Cs2BaSrF6 (P2_1/c, monoclinic) / r²SCAN / distance to the next valence band: 0.00 eV
C8H10F3N3O4 (P1) / r2SCAN+rVV10 / distance to the next valence band: 0.23 eV
C20H16Br2 (P-1) / r2SCAN+rVV10 / distance to the next valence band: 0.20 eV
Na2Ag2TiS4 (I-42m, tetragonal) / r2SCAN+rVV10 / distance to the next valence band: 0.45 eV
Cs2PbSn2Se4 (C2/m, monoclinic) / r2SCAN+rVV10 / distance to the next valence band: 0.72 eV
Na4BaCl6 (Cmcm) / r2SCAN+rVV10 / distance to the next valence band: 0.00 eV
CsKLiCl3 (Cmcm, orthorhombic) / r2SCAN+rVV10 / distance to the next valence band: 0.00 eV
NaTl2AsCl6 (R-3, rhombohedral) / r2SCAN+rVV10 / distance to the next valence band: 0.39 eV
KSeCN (P2_1/c, monoclinic) / r2SCAN+rVV10 / distance to the next valence band: 0.00 eV
BaSi(PO4)2 (C2/m, monoclinic) / r²SCAN / distance to the next valence band: 0.22 eV
BaB4O6F2 (Cc, monoclinic) / r²SCAN / distance to the next valence band: 0.00 eV
C2H10Ga2Ge4N2O12 (P-1, triclinic) / r2SCAN+rVV10 / distance to the next valence band: 0.00 eV
KTaSiS5 (P-1, triclinic) / r²SCAN / distance to the next valence band: 0.03 eV
BiZnInS4 (Imma) / r²SCAN / distance to the next valence band: 0.04 eV
Ba6AuP3 (P21/m) / r2SCAN+rVV10 / distance to the next valence band: 0.01 eV
Sr3Th3UN8 (R-3m) / r²SCAN / distance to the next valence band: 0.00 eV
C22H22Ag2N8O6S2 (P-1, triclinic) / r2SCAN+rVV10 / distance to the next valence band: 0.03 eV
Li7VAs4 (C2/c, monoclinic) / r²SCAN / distance to the next valence band: 0.03 eV
K2TlSmI6 (R3) / r2SCAN+rVV10 / distance to the next valence band: 0.34 eV
BaBeO2 (P3_121, trigonal) / r²SCAN / distance to the next valence band: 0.02 eV
Ca4Al2(CO3)(OH)12·5H2O (P1, triclinic) / r2SCAN+rVV10 / distance to the next valence band: 0.21 eV
AuGa5Te8 (P-42m, tetragonal) / r2SCAN+rVV10 / distance to the next valence band: 0.00 eV
C18H20O8P2Pb (C2) / r2SCAN+rVV10 / distance to the next valence band: 0.00 eV
C30H22N2S6 (P-1, triclinic) / r2SCAN+rVV10 / distance to the next valence band: 0.71 eV